At the r2SCAN level, La₃ZnGa₂ in P4/mmm shows an energy above the hull (EAH) of 50 meV/atom, a cohesion energy of 3.68 eV atom⁻¹, a density of states at the Fermi level of 0.76 per eV per atom, a Sommerfeld parameter γ from the bare DOS at EF of 10.74 mJ/(mol K²) and a calculated density of 6.42 g/cm³.

At the r2SCAN level, Ta₂Nb₂Mo₃ in R-3m shows an energy above the hull (EAH) of 84 meV/atom, a cohesion energy of 6.60 eV atom⁻¹, a density of states at the Fermi level of 0.80 per eV per atom, a Sommerfeld parameter γ from the bare DOS at EF of 13.23 mJ/(mol K²), a calculated density of 11.78 g/cm³ and an E_form (SOC) of -0.076 eV atom⁻¹.

At the r²SCAN+U level, EuCuP₂O₇ in P-1 shows an energy above the hull (EAH) of 0.0 meV/atom, a density of states at the Fermi level of 0.64 per eV per atom, a Sommerfeld parameter γ from the bare DOS at EF of 16.6 mJ/(mol K²) and a calculated density of 5.04 g/cm³.

According to r²SCAN+rVV10, Ba3Au2As4 in C2/m has an energy above the hull (EAH) of 47 meV/atom, a cohesion energy of 3.95 eV atom⁻¹, a density of states at the Fermi level of 0.09 per eV per atom, a Sommerfeld parameter γ from the bare DOS at EF of 1.89 mJ/(mol K²), a calculated density of 7.35 g/cm³ and an E_form (SOC) of -1.007 eV atom⁻¹.

According to r²SCAN+rVV10, BaBi₃ in C2/m has an energy above the hull (EAH) of 20 meV/atom, a cohesion energy of 3.06 eV atom⁻¹, a density of states at the Fermi level of 0.22 per eV per atom, a Sommerfeld parameter γ from the bare DOS at EF of 2.04 mJ/(mol K²), a calculated density of 8.52 g/cm³ and an E_form (SOC) of -0.601 eV atom⁻¹.

According to r2SCAN, CaAg₂Zn₂ in I4/mmm has an energy above the hull (EAH) of 44 meV/atom, a cohesion energy of 2.36 eV atom⁻¹, a density of states at the Fermi level of 0.40 per eV per atom, a Sommerfeld parameter γ from the bare DOS at EF of 4.75 mJ/(mol K²) and a calculated density of 6.41 g/cm³.

At the r2SCAN level, YPt₂In₇ in I4/mmm shows an energy above the hull (EAH) of 59 meV/atom, a cohesion energy of 3.76 eV atom⁻¹, a density of states at the Fermi level of 0.37 per eV per atom, a Sommerfeld parameter γ from the bare DOS at EF of 8.8 mJ/(mol K²), a calculated density of 9.17 g/cm³ and an E_form (SOC) of -0.517 eV atom⁻¹.

At the r2SCAN level, YbHf₂Ir₃ in P4/mmm shows an energy above the hull (EAH) of 20 meV/atom, a cohesion energy of 6.96 eV atom⁻¹, a density of states at the Fermi level of 0.84 per eV per atom, a Sommerfeld parameter γ from the bare DOS at EF of 11.88 mJ/(mol K²), a calculated density of 16.84 g/cm³ and an E_form (SOC) of -0.950 eV atom⁻¹.

At the r2SCAN level, CaMgPtGa2 in Imm2 shows an energy above the hull (EAH) of 73 meV/atom, a cohesion energy of 3.72 eV atom⁻¹, a density of states at the Fermi level of 0.51 per eV per atom, a Sommerfeld parameter γ from the bare DOS at EF of 6.00 mJ/(mol K²), a calculated density of 6.58 g/cm³ and an E_form (SOC) of -0.674 eV atom⁻¹.

At the r2SCAN level, SrPt₂Ga₅ in Immm shows an energy above the hull (EAH) of 25 meV/atom, a cohesion energy of 4.11 eV atom⁻¹, a density of states at the Fermi level of 0.26 per eV per atom, a Sommerfeld parameter γ from the bare DOS at EF of 4.80 mJ/(mol K²), a calculated density of 9.06 g/cm³ and an E_form (SOC) of -0.677 eV atom⁻¹.

According to r2SCAN, LaNiRhGaSn in P4/nmm has an energy above the hull (EAH) of 41 meV/atom, a cohesion energy of 4.72 eV atom⁻¹, a density of states at the Fermi level of 0.67 per eV per atom, a Sommerfeld parameter γ from the bare DOS at EF of 7.90 mJ/(mol K²), a calculated density of 8.33 g/cm³ and an E_form (SOC) of -0.700 eV atom⁻¹.

According to r2SCAN, Ce₄UN₅ in I4/mmm has an energy above the hull (EAH) of 34 meV/atom, a cohesion energy of 6.18 eV atom⁻¹, a density of states at the Fermi level of 0.81 per eV per atom, a Sommerfeld parameter γ from the bare DOS at EF of 19.1 mJ/(mol K²), a calculated density of 9.02 g/cm³ and an E_form (SOC) of -1.666 eV atom⁻¹.

At the r2SCAN level, MgHfZrAg in P4mm shows an energy above the hull (EAH) of 13 meV/atom, a cohesion energy of 4.26 eV atom⁻¹, a density of states at the Fermi level of 0.36 per eV per atom, a Sommerfeld parameter γ from the bare DOS at EF of 3.40 mJ/(mol K²), a calculated density of 7.95 g/cm³ and an E_form (SOC) of -0.105 eV atom⁻¹.

At the r²SCAN+rVV10 level, CeAg₃I₈ in R-3m shows an energy above the hull (EAH) of 39 meV/atom, a cohesion energy of 2.77 eV atom⁻¹, a density of states at the Fermi level of 0.75 per eV per atom, a Sommerfeld parameter γ from the bare DOS at EF of 21.2 mJ/(mol K²), a calculated density of 5.76 g/cm³ and an E_form (SOC) of -0.648 eV atom⁻¹.

At the r2SCAN level, La₂PdCuGe₄ in Amm2 shows an energy above the hull (EAH) of 0.0 meV/atom, a cohesion energy of 4.71 eV atom⁻¹, a density of states at the Fermi level of 0.34 per eV per atom, a Sommerfeld parameter γ from the bare DOS at EF of 6.32 mJ/(mol K²) and a calculated density of 7.42 g/cm³.

According to r2SCAN, La₃Au₂ in P4/mbm has an energy above the hull (EAH) of 36 meV/atom, a cohesion energy of 4.43 eV atom⁻¹, a density of states at the Fermi level of 1.06 per eV per atom, a Sommerfeld parameter γ from the bare DOS at EF of 12.50 mJ/(mol K²), a calculated density of 9.21 g/cm³ and an E_form (SOC) of -0.729 eV atom⁻¹.